| formula | unit cell volume [Å³], experimental |
|---|---|
| FeCr2S4 (daubreelite, Fd-3m, Z = 8, powder) | 994.3 |